{"compound": "Li3MgO(PO4)", "space_group": "Pna21", "method": "DD-r²SCANH", "energy by which the lowest direct gap exceeds the band gap with the DD-r2SCANH functional [eV]": 0.11}
{"compound": "PbHfO3", "space_group": "R3c", "method": "DD-r²SCANH with spin-orbit coupling", "energy by which the lowest direct gap exceeds the band gap with the DD-r2SCANH functional [eV]": 0.00}
{"compound": "GePH4Cl3", "space_group": "R3m", "method": "r²SCAN+D4", "volume [Å³ per atom]": 18.4}
{"compound": "InGa2AlP4", "space_group": "P-42m", "method": "PET-OMAD-S (machine-learned potential)", "shear modulus (VRH average) [GPa]": 38.35, "Young's modulus (Voigt–Reuss–Hill average) [GPa]": 98.47, "single-crystal elastic constant C11 [GPa]": 108.6, "single-crystal elastic constant C12 [GPa]": 58.43, "single-crystal elastic constant C13 [GPa]": 59.23, "single-crystal elastic constant C33 [GPa]": 112.4}